Calculations on BaAgHgF₆ (space group No. 1) with DFT-r2SCAN yield a saturation magnetization of 0.072 T. Calculations on Mn₄Co₃Ni (space group No. 139) with DFT-r2SCAN yield a saturation magnetization of 2.13 T and a spin polarization ratio at the Fermi level of 87 %. Calculations on Ti₃Mn₂Fe (space group No. 123) with DFT-r2SCAN yield a saturation magnetization of 0.29 T and a spin polarization ratio at the Fermi level of -54 %. With DFT-r2SCAN, we obtain for LaHfAu₂Ga₂ (space group No. 187) a saturation magnetization of 0.069 T and a spin polarization ratio at the Fermi level of 18 %. With r2SCAN+rVV10, we obtain for Ba6S5 (space group C2/m) a saturation magnetization of 0.028 T and a spin polarization ratio at the Fermi level of -17 %. With DFT-r2SCAN, we obtain for V₂Fe₃ (space group No. 139) a saturation magnetization of 0.74 T and a spin polarization ratio at the Fermi level of 15 %. With DFT-r2SCAN, we obtain for KLi₃Pa₂S₆ (space group No. 12) a saturation magnetization of 0.080 T. Calculations on Co₆IrPt (space group No. 187) with DFT-r2SCAN yield a saturation magnetization of 1.53 T and a spin polarization ratio at the Fermi level of -62 %.